r²SCAN run on Ti3.667Nb1.333Te4 in I4/m, random alloy finished: mean separation between nearest-neighbor titanium atoms = 2.98 angstrom, mean nearest-neighbour Ti–Nb distance = 2.94 angstrom, mean nearest-neighbour Ti–Te distance = 2.85 angstrom, mean separation between nearest-neighbor niobium atoms = 2.87 angstrom, mean nearest-neighbour Nb–Te distance = 2.90 angstrom
r²SCAN run on Ni0.746Al0.254 in Fm-3m, no. 225, configurationally random alloy finished: mean separation between nearest-neighbor nickel atoms = 2.50 angstrom, mean nearest-neighbour Ni–Al distance = 2.49 angstrom, mean separation between nearest-neighbor aluminum atoms = 2.68 angstrom
r²SCAN run on La3Ir0.75Nb0.25O7 in Cmcm, random alloy finished: mean nearest-neighbour Ir–O distance = 1.99 angstrom, mean nearest-neighbour Nb–O distance = 2.00 angstrom